Simulation summary

1. Tl2PdF5 [P4/mmm]: r2SCAN formation energy -1.8 eV per atom
2. Cl5H2In [P1, no. 1]: r2SCAN+D3(BJ) calculated band gap 4.0 eV
3. C4N6Zn [Pnma, no. 62], C 1s XPS peak, reference: graphite, in space group 194: r2SCAN binding energy from the valence band top 285.54 eV, binding energy shift 1.14 eV, initial state part of the shift -0.55 eV, screening part of the shift 1.69 eV
4. C4N4PtZn [P4_2/mcm, no. 132]: HISS calculated band gap 6.1 eV